First-principles data

| Formula | Symmetry | Method | Result |
|---|---|---|---|
| NbCoNi6 | #12 | r2SCAN + spin-orbit coupling | m_orb(Nb) for M ∥ b -0.004 μB; m_orb(Co) for M ∥ b 0.085 μB |
| Co3PtAl4 | #123 | r2SCAN + spin-orbit coupling | orbital contribution to the Pt magnetic moment with spins oriented along the a axis 0.022 μB; m_orb(Pt) for M ∥ b 0.012 μB |
| LiMnCrF6 | #163 | r2SCAN + spin-orbit coupling | chromium orbital moment m_orb for S ∥ c -0.026 μB; Cr orbital magnetic moment (spin quantization axis along [1 −1 0]) -0.025 μB |
| TiV2Se4 | #12 | r2SCAN + spin-orbit coupling | m_orb(V) for M ∥ b -0.024 μB |
| LaMnRuAs2 | #119 | r2SCAN + spin-orbit coupling | m_orb(Ru) for M ∥ b 0.001 μB; m_orb(As) for M ∥ b 0.002 μB |
| MgMnB4 | #55 | r2SCAN + spin-orbit coupling | m_orb(Mn) for M ∥ b -0.006 μB |
| K2Cu(CO3)2 | #43 | r2SCAN + spin-orbit coupling | m_orb(Cu) for M ∥ b 0.023 μB; orbital contribution to the Cu magnetic moment with spins oriented along the a axis 0.026 μB |
| Fe4PdAl5 | P4/mmm | r2SCAN + spin-orbit coupling | palladium orbital moment m_orb for S ∥ c 0.004 μB; orbital contribution to the Pd magnetic moment with spins oriented along the a axis 0.009 μB |
| Ta5Nb4Fe | #123 | r2SCAN + spin-orbit coupling | iron orbital moment m_orb for S ∥ c 0.066 μB; orbital contribution to the Fe magnetic moment with spins oriented along the a axis 0.064 μB |
| Nb12VAl3 | #47 | r2SCAN + spin-orbit coupling | orbital contribution to the V magnetic moment with spins oriented along the a axis -0.030 μB; vanadium orbital moment m_orb for S ∥ c -0.032 μB |
| VFeNi14 | P4/mmm | r2SCAN + spin-orbit coupling | orbital contribution to the V magnetic moment with spins oriented along the a axis -0.012 μB |
| Zr2CoPt3Si4 | P-4m2 | r2SCAN + spin-orbit coupling | zirconium orbital moment m_orb for S ∥ c 0.000 μB |
| FeAuI4 | #82 | r2SCAN + spin-orbit coupling | iron orbital moment m_orb for S ∥ c 0.119 μB; orbital contribution to the Fe magnetic moment with spins oriented along the a axis 0.122 μB |
| HfNi4Pd | #216 | r2SCAN + spin-orbit coupling | orbital contribution to the Hf magnetic moment with spins oriented along the a axis -0.005 μB; orbital contribution to the Ni magnetic moment with spins oriented along the a axis 0.027 μB; orbital contribution to the Pd magnetic moment with spins oriented along the a axis 0.009 μB |
| Ta2WFe | #123 | r2SCAN + spin-orbit coupling | iron orbital moment m_orb for S ∥ c 0.104 μB; orbital contribution to the Fe magnetic moment with spins oriented along the a axis 0.092 μB |
| TiFeNiGa | #216 | r2SCAN + spin-orbit coupling | nickel orbital moment m_orb for S ∥ c 0.018 μB; orbital contribution to the Ni magnetic moment with spins oriented along the a axis 0.011 μB |
| VSn4 | #229 | r2SCAN + spin-orbit coupling | vanadium orbital moment m_orb for S ∥ c -0.046 μB; orbital contribution to the V magnetic moment with spins oriented along the a axis -0.046 μB |
| CrPt8 | #139 | r2SCAN + spin-orbit coupling | chromium orbital moment m_orb for S ∥ c 0.158 μB; orbital contribution to the Cr magnetic moment with spins oriented along the a axis 0.135 μB |
| CoIn | P6/mmm | r2SCAN + spin-orbit coupling | cobalt orbital moment m_orb for S ∥ c 0.083 μB; orbital contribution to the Co magnetic moment with spins oriented along the a axis 0.083 μB |
| BaYCo4P4 | #123 | r2SCAN + spin-orbit coupling | yttrium orbital moment m_orb for S ∥ c 0.000 μB |
| VRhPt4 | #36 | r2SCAN + spin-orbit coupling | orbital contribution to the V magnetic moment with spins oriented along the a axis 0.011 μB |
| MnRuRhAl | #216 | r2SCAN + spin-orbit coupling | Ru orbital magnetic moment (spin quantization axis along [110]) -0.008 μB; Rh orbital magnetic moment (spin quantization axis along [110]) 0.003 μB |
| Y3Co2 | Cmmm | r2SCAN + spin-orbit coupling | cobalt orbital moment m_orb for S ∥ c 0.057 μB; orbital contribution to the Co magnetic moment with spins oriented along the a axis 0.058 μB |
| Heusler Co2FeSn | Fm-3m | r2SCAN + spin-orbit coupling | orbital contribution to the Co magnetic moment with spins oriented along the a axis 0.048 μB; orbital contribution to the Fe magnetic moment with spins oriented along the a axis 0.046 μB |
| Pd4Au | #71 | r2SCAN + spin-orbit coupling | gold orbital moment m_orb for S ∥ c 0.019 μB |
| La2CoN2 | #139 | r2SCAN + spin-orbit coupling | Co orbital magnetic moment (spin quantization axis along [110]) 0.077 μB |
| Ca2EuBi2 | #164 | r2SCAN + spin-orbit coupling | orbital contribution to the Eu magnetic moment with spins oriented along the a axis -0.042 μB |
| ScCoCuSi2 | #119 | r2SCAN + spin-orbit coupling | cobalt orbital moment m_orb for S ∥ c 0.056 μB; copper orbital moment m_orb for S ∥ c 0.005 μB; orbital contribution to the Co magnetic moment with spins oriented along the a axis 0.041 μB; orbital contribution to the Cu magnetic moment with spins oriented along the a axis 0.001 μB |
| ReO3-type FeF3 | #221 | r2SCAN + spin-orbit coupling | orbital contribution to the Fe magnetic moment with spins oriented along the a axis 0.009 μB |
| NiRuRh2 | #123 | r2SCAN + spin-orbit coupling | nickel orbital moment m_orb for S ∥ c 0.070 μB; orbital contribution to the Ni magnetic moment with spins oriented along the a axis 0.057 μB; orbital contribution to the Ru magnetic moment with spins oriented along the a axis 0.002 μB |
| Fe2Ni5Cu | #139 | r2SCAN + spin-orbit coupling | copper orbital moment m_orb for S ∥ c 0.006 μB; orbital contribution to the Cu magnetic moment with spins oriented along the a axis 0.005 μB |
| Mn6RuPt | #123 | r2SCAN + spin-orbit coupling | orbital contribution to the Ru magnetic moment with spins oriented along the a axis 0.010 μB |